{"compound": "Heusler Co2FeSi", "method": "GGA-PBE", "net magnetisation per formula unit [μ_B]": 5.19}
{"compound": "Zn3Sc2N4", "space_group": "P63/mmc", "method": "r2SCAN meta-GGA", "net magnetisation per formula unit [μ_B]": 0.00}
{"compound": "NaCl-type AmP", "method": "PBEsol+SOC", "net magnetisation per formula unit [μ_B]": 5.61}
{"compound": "Co5 Ge1", "space_group": "No. 12", "method": "r2SCAN meta-GGA", "net magnetisation per formula unit [μ_B]": 8.26}
{"compound": "FeB-type MnB", "method": "GGA-PBE", "net magnetisation per formula unit [μ_B]": 1.85}
{"compound": "Mg1 O4 Sc2", "space_group": "No. 227", "method": "r2SCAN meta-GGA", "net magnetisation per formula unit [μ_B]": 0.00}
{"compound": "BaMg4Ga", "space_group": "Pmma", "method": "r2SCAN meta-GGA", "net magnetisation per formula unit [μ_B]": 0.00}
{"compound": "CrSeI", "space_group": "I41md", "method": "r2SCAN meta-GGA", "net magnetisation per formula unit [μ_B]": 3.0}
{"compound": "Ni1 V1", "space_group": "No. 221", "method": "MS-B86bl", "remark": "another spin order may be lower", "net magnetisation per formula unit [μ_B]": 2.22}
{"compound": "Cd3 Cu2 O6 Zn1", "space_group": "No. 5", "method": "GGA-PBEsol", "remark": "another spin order may be lower", "net magnetisation per formula unit [μ_B]": 1.73}
{"compound": "Ag1 S7 Si1 Y3", "space_group": "No. 173", "method": "HSE06 hybrid DFT", "net magnetisation per formula unit [μ_B]": 0.00}
{"compound": "Br1 K2 N3", "space_group": "No. 127", "method": "r2SCAN meta-GGA", "net magnetisation per formula unit [μ_B]": 0.00}